| formula | symmetry | functional | result |
|---|---|---|---|
| tetragonal Ni2MgO4 | I41/a | r2SCAN+U | distance between the nearest nickel and oxygen atoms 1.88 Å; distance between the nearest magnesium and oxygen atoms 1.96 Å |
| Cs4Mn3InCl12 | Im-3m | r2SCAN+U+rVV10 | distance between the nearest manganese and chlorine atoms 2.47 Å; distance between the nearest indium and chlorine atoms 2.69 Å; distance between the nearest cesium and chlorine atoms 3.65 Å |
| tetragonal RuTi2Ge2 | P4/mbm | DFT-r2SCAN | distance between the nearest ruthenium and germanium atoms 2.45 Å; distance between the nearest titanium and germanium atoms 2.59 Å |
| orthorhombic WTiAs2 | Imm2 | DFT-r2SCAN | distance between the nearest tungsten and arsenic atoms 2.54 Å; distance between the nearest titanium and arsenic atoms 2.55 Å |